DFT results

MgAlO(OH)3 (space group Pm, monoclinic); r²SCAN+rVV10; unit cell volume (Z = 1): 64.53 Å³
Pb2TiHfO6 (space group P4/mmm); WC; unit cell volume: 130.9 Å³; number of formula units Z: 1
vanadium(II) selenide (space group P63/mmc, hexagonal); BLYP (remark: not the ground state); unit cell volume: 81.03 Å³; number of formula units Z: 2
gallium monoarsenide (space group I4mm, tetragonal); PET-OMat-S (machine-learned potential); unit cell volume: 84.24 Å³; number of formula units Z: 2
HgAsNI2 (space group Amm2, orthorhombic); rev-vdW-DF2; conventional cell volume: 324.2 Å³; number of atoms in the cell: 10
fcc zirconium; PBE; unit cell volume: 92.86 Å³; number of atoms in the cell: 4
RbNaTa2O6 (space group P4/mmm); PBE; conventional cell volume: 130.3 Å³; number of formula units Z: 1
Na2BeGeP2 (space group P3m1, trigonal); N12; unit-cell volume: 114.1 Å³; number of atoms in the cell: 6
InAu2AsS4 (space group P1, triclinic); PET-OMat-S+D3(BJ) (machine-learned potential); unit cell volume (8 atoms): 189.9 Å³
CsDySiS4 (space group P212121, orthorhombic); r²SCAN; unit cell volume (28 atoms): 759.9 Å³; volume per atom: 27.14 Å³
PbH3Br (space group Cmc21, orthorhombic); r²SCAN+D3(BJ); cell volume V: 386.6 Å³; number of formula units Z: 4
C49 titanium disilicide (space group Cmcm, orthorhombic); PBEsol; volume of the conventional unit cell (Z = 4): 167.0 Å³
Ta4Ni3 (space group P6/mmm, hexagonal); r²SCAN; unit cell volume (7 atoms): 101.9 Å³; volume per atom: 14.55 Å³
Cu2Pt3Ag4 (space group Imm2); PBEsol; volume of the unit cell (Z = 2): 268.5 Å³
GeScGa3Te7 (space group P3m1, trigonal); r²SCAN+rVV10; cell volume: 332.7 Å³; number of atoms in the cell: 12
Na3UO4 (space group Cmmm, orthorhombic); r²SCAN+U; volume of the unit cell: 217.4 Å³; number of formula units Z: 2; volume per atom: 13.59 Å³
NaSbBrF3 (space group R32, rhombohedral); r²SCAN; unit cell volume (hexagonal axes): 760.3 Å³; number of formula units Z: 6
AgAl (space group P-3m1, trigonal); PBEsol; unit cell volume (4 atoms): 65.29 Å³; volume per atom: 16.32 Å³
Ga3S4 (space group C2/m, monoclinic); r²SCAN+D3(BJ); unit cell volume: 256.8 Å³; number of atoms in the cell: 14
Ti2AlN MAX phase; rVV10; unit cell volume: 106.6 Å³; number of atoms in the cell: 8
YMg4Pd (space group Pmma, orthorhombic); r²SCAN; cell volume V (12 atoms): 268.8 Å³; volume per atom: 22.40 Å³
IrRh3 (space group P-6m2, hexagonal); AM05; unit-cell volume (4 atoms): 54.43 Å³
Mg3CdPdPtCu6 (space group R3m, rhombohedral); PBEsol; unit-cell volume (hexagonal axes): 526.6 Å³; number of atoms in the cell: 36; volume per atom: 14.63 Å³
wurtzite HgS (space group P63mc); PBE; volume of the unit cell: 107.6 Å³; number of atoms in the cell: 4